With r²SCAN+U+rVV10, we obtain for BiCu₃O₂(SeO₃)₂Cl in Pmmn a field gradient Vzz (Bi) of -36.9 ×10²¹ V/m², a field gradient's asymmetry (Bi) of 0.83, a quadrupole coupling size (Bi) of 377 MHz, a highest NQR line (Bi) of 59.1 MHz, a field gradient Vzz (Se) of -37.1 ×10²¹ V/m² and a field gradient's asymmetry (Se) of 0.09.
Calculations on NaLi₂SbBr₆ in R3 with r²SCAN+rVV10 yield a field gradient Vzz (Na) of 0.104 ×10²¹ V/m², a field gradient's asymmetry (Na) of 0.00, a quadrupole coupling size (Na) of 0.262 MHz, a highest NQR line (Na) of 0.131 MHz, a field gradient Vzz (Sb) of -1.30 ×10²¹ V/m² and a field gradient's asymmetry (Sb) of 0.00.
With r2SCAN meta-GGA, we obtain for GdOsRhSi₂ in I-4m2 a field gradient Vzz (Gd) of -13.6 ×10²¹ V/m², a field gradient's asymmetry (Gd) of 0.00, a quadrupole coupling size (Gd) of 418 MHz, a highest NQR line (Gd) of 209 MHz, a field gradient Vzz (Rh) of 3.47 ×10²¹ V/m² and a field gradient's asymmetry (Rh) of 0.00.
With r²SCAN+U, we obtain for CrNbO₄ in I-4m2 a field gradient Vzz (Cr) of 1.17 ×10²¹ V/m², a field gradient's asymmetry (Cr) of 0.00, a quadrupole coupling size (Cr) of 4.25 MHz, a highest NQR line (Cr) of 2.13 MHz, a field gradient Vzz (Nb) of -8.22 ×10²¹ V/m² and a field gradient's asymmetry (Nb) of 0.00.
With r2SCAN meta-GGA, we obtain for Sm₂ZrS₅ in Pnma a field gradient Vzz (Zr) of -4.87 ×10²¹ V/m², a field gradient's asymmetry (Zr) of 0.84, a quadrupole coupling size (Zr) of 20.7 MHz and a highest NQR line (Zr) of 5.62 MHz.
Calculations on RbTlBeBr₄ in P2₁/m with r²SCAN+rVV10 yield a field gradient Vzz (Be) of 0.045 ×10²¹ V/m², a field gradient's asymmetry (Be) of 0.59, a quadrupole coupling size (Be) of 0.057 MHz and a highest NQR line (Be) of 0.030 MHz.
Calculations on Ba₂Pd₆BSb in R-3m with r2SCAN meta-GGA yield a field gradient Vzz (Sb) of -0.20 ×10²¹ V/m², a field gradient's asymmetry (Sb) of 0.00, a quadrupole coupling size (Sb) of 2.64 MHz and a highest NQR line (Sb) of 0.791 MHz.
Calculations on FrPtAtO₆ in P312 with r2SCAN meta-GGA yield a field gradient Vzz (Fr) of -37.3 ×10²¹ V/m², a field gradient's asymmetry (Fr) of 0.00, a field gradient Vzz (At) of 20.7 ×10²¹ V/m², a field gradient's asymmetry (At) of 0.00, a field gradient Vzz (O) of -14.8 ×10²¹ V/m² and a field gradient's asymmetry (O) of 0.60.